First-principles data

At the MACE-MPA-0 (machine-learned potential) level, Sn2ZrTiO6 (Fm-3m) shows a volume of the unit cell of 536.2 Å³ and a number of formula units Z of 4. According to r2SCAN meta-GGA, B4P2AsSb (Pmm2) has a volume of the unit cell (Z = 1) of 108.9 Å³ and a volume per atom of 13.61 Å³. At the DFT (PBE) level, Al2GaP2As (P3m1) shows a unit cell volume of 130.5 Å³ and a number of formula units Z of 1. At the r2SCAN+SOC level, CuAlSe2 (P3m1) shows a conventional cell volume of 87.52 Å³ and a number of formula units Z of 1. According to DFT (PBEsol), SrYCuSeTe2 (Cmcm) has a cell volume of 634.6 Å³ and a number of atoms in the cell of 24. According to r2SCAN meta-GGA, LuAl2Ga6 (P6/mmm) has a cell volume V (Z = 1) of 159.5 Å³. At the PET-OMat-S (machine-learned potential) level, CoPd2Pt2Ni4 (Imm2) shows a unit cell volume (18 atoms) of 235.2 Å³. According to r2SCAN+rVV10, Ag3InSe2I2 (P-4m2) has a volume of the conventional unit cell of 245.8 Å³ and a number of formula units Z of 1. At the r2SCAN+rVV10 level, NH4SiBr3 (R3c) shows a cell volume (hexagonal axes, 54 atoms) of 1023 Å³. According to DFT-LDA, KNaCa2Br6 (R3) has a unit cell volume (hexagonal axes) of 919.5 Å³ and a number of formula units Z of 3. According to MACE-MPA-0 (machine-learned potential), Cr3Pb (Pm-3n) has a unit cell volume of 118.9 Å³, a number of atoms in the cell of 8 and a volume per atom of 14.86 Å³. At the r2SCAN meta-GGA level, B2 RuAl shows a unit cell volume (2 atoms) of 26.60 Å³. At the r2SCAN meta-GGA level, Sc3AlC (Cmmm) shows a unit-cell volume of 366.9 Å³ and a number of formula units Z of 4. According to r2SCAN meta-GGA, La2NiZnC (P4/mmm) has a unit cell volume of 105.6 Å³ and a number of formula units Z of 1. At the r2SCAN meta-GGA level, Pt2Al (I4/mmm) shows a cell volume (Z = 2) of 87.48 Å³. According to DFT-LDA, Ti2Ni (I4/mcm) has a volume of the unit cell of 166.5 Å³, a number of formula units Z of 4 and a volume per atom of 13.87 Å³. At the DFT (PBEsol) level, K4ZnAs2 (R-3m) shows a cell volume (hexagonal axes) of 738.7 Å³ and a number of formula units Z of 3. According to DFT (PBE), Li2ClI (R-3m) has a cell volume (hexagonal axes) of 266.4 Å³ and a number of atoms in the cell of 12. According to DFT (PBEsol), SnPb4Se2Te3 (R3m) has a unit cell volume (hexagonal axes) of 926.3 Å³, a number of formula units Z of 3 and a volume per atom of 30.88 Å³. At the DFT (PBEsol) level, RbKCl2F12 (R-3) shows a cell volume V (hexagonal axes) of 721.3 Å³, a number of atoms in the cell of 48 and a volume per atom of 15.03 Å³. At the rev-vdW-DF2 level, SnMoSe4 (P-6m2) shows a cell volume of 138.4 Å³, a number of atoms in the cell of 6 and a volume per atom of 23.06 Å³. According to r2SCAN+rVV10, CaMnVTe3 (P-6m2) has a unit cell volume of 313.3 Å³, a number of atoms in the cell of 12 and a volume per atom of 26.11 Å³. According to r2SCAN+D4, C2N2S2 (C2) has a unit cell volume (12 atoms) of 241.1 Å³. According to DFT-LDA, ScGe2SbSe5 (P3m1) has a cell volume V of 210.5 Å³, a number of atoms in the cell of 9 and a volume per atom of 23.39 Å³.